DFT results

[r2SCAN+rVV10] GaHfF7 (Pmna): computed least direct gap = 6.52 eV